First-principles data

With r²SCAN, we obtain for ordered Sr0.5Ca0.5TiGeO5 (P21, No. 4) an ω_LO,max of 886 1/cm. Calculations on MgAlCrS4 (Imma, No. 74) with r2SCAN and PBEsol+U yield an ω_LO,max of 438 1/cm. With r2SCAN+U and PBEsol+U, we obtain for Pu2O2S (P-3m1) an ω_LO,max of 512 1/cm. Calculations on BaAl(BO3)F2 (P-62c, No. 190) with r²SCAN yield an ω_LO,max of 1383 1/cm. Calculations on K2S5 (P212121, No. 19) with r2SCAN and r2SCAN+rVV10 yield an ω_LO,max of 502 1/cm. Calculations on MgCrTi(PO4)3 (R3c, No. 161) with r2SCAN+U and HSE06 yield an ω_LO,max of 1286 1/cm. With r²SCAN, we obtain for SrSc2O4 (Pnma) an ω_LO,max of 668 1/cm. Calculations on BiMg2SbO6 (R3) with r²SCAN yield an ω_LO,max of 685 1/cm. With r2SCAN and r2SCAN+rVV10, we obtain for Sr3BiP (Pnma, No. 62) an ω_LO,max of 281 1/cm. Calculations on GdCuOSe (P4/nmm, No. 129) with r2SCAN and HSE06 yield an ω_LO,max of 567 1/cm. With r2SCAN and r2SCAN+rVV10, we obtain for BaY2Se4 (Pnma, No. 62) an ω_LO,max of 247 1/cm. With r²SCAN, we obtain for Ca4Mg3H14 (P-62m, No. 189) an ω_LO,max of 1540 1/cm. With r2SCAN+U and HSE06, we obtain for Li6CoCl8 (Fm-3m, No. 225) an ω_LO,max of 375 1/cm. With r²SCAN, we obtain for InGaF6 (R-3) an ω_LO,max of 633 1/cm. With r²SCAN, we obtain for SrC2O2N2 (R3c, No. 161) an ω_LO,max of 1601 1/cm. Calculations on Mg2BN2Br (C2/c, No. 15) with r²SCAN yield an ω_LO,max of 1832 1/cm. Calculations on PrScO3 (Pnma) with r²SCAN yield an ω_LO,max of 657 1/cm. Calculations on Cu2ZnGeSe2S2 (Fmm2, No. 42) with r²SCAN yield an ω_LO,max of 351 1/cm. With r2SCAN and r2SCAN+rVV10, we obtain for ordered Hg0.5Zn0.5Te (Cm, No. 8) an ω_LO,max of 193 1/cm. Calculations on SrCl2·6H2O (P321, No. 150) with r2SCAN and r2SCAN+rVV10 yield an ω_LO,max of 3679 1/cm. Calculations on CaPtP2O7 (Imma) with r²SCAN yield an ω_LO,max of 1287 1/cm. With r²SCAN, we obtain for BaGe2P2 (P42mc, No. 105) an ω_LO,max of 369 1/cm. With r²SCAN, we obtain for Sr2InTaO6 (C2/m, No. 12) an ω_LO,max of 742 1/cm. Calculations on ZnBeSe2 (Cm, No. 8) with r²SCAN yield an ω_LO,max of 532 1/cm. With r²SCAN, we obtain for ordered Sn0.875Ge0.125O2 (Immm, No. 71) an ω_LO,max of 764 1/cm. Calculations on MnSnS4 (P2/m, No. 10) with r2SCAN+rVV10 and HSE06 yield an ω_LO,max of 365 1/cm. Calculations on Ba2NdRuO6 (C2/m, No. 12) with r2SCAN and HSE06 yield an ω_LO,max of 710 1/cm. Calculations on CaH2P4O12 (P21/c, No. 14) with r²SCAN yield an ω_LO,max of 2891 1/cm. With r2SCAN and r2SCAN+rVV10, we obtain for NaSbF4 (P21/c, No. 14) an ω_LO,max of 577 1/cm. Calculations on AuV3O9 (C2/c) with r²SCAN yield an ω_LO,max of 1060 1/cm. With r²SCAN, we obtain for BaCuScS3 (Cmcm, No. 63) an ω_LO,max of 348 1/cm. With r2SCAN+U and HSE06, we obtain for Na2Fe(SO4)F3 (P21/m) an ω_LO,max of 1269 1/cm.